Computed values

Si2H2Se3 in P61
functional: HSE
computed band gap: 3.8 eV